First-principles data

r²SCAN predicts that tetragonal IrGa3(100) surface in #136 (a half layer of Ga termination above 2 Ga and Ir, from the bulk band edges) has a surface EA of 4.23 eV.
r²SCAN predicts that tetragonal K2NaNbSe4(100) surface in #121 (t_film = 15.9 Å) (remark: doubtful: the cells may differ in a second way, such as a distortion that only some of them made, so their differences needn't come from the stated change) has a surface EA of 3.97 eV.
HSE06 predicts that tetragonal MgHg3Se4(110) surface in #121 (MgHgSe2 termination above Hg2Se2, from the bulk band edges) has a surface EA of 5.18 eV.
r2SCAN+rVV10 gives the (100) surface of KNa2VO4 in I-42m (11.5 Å film) a surface EA of 2.65 eV.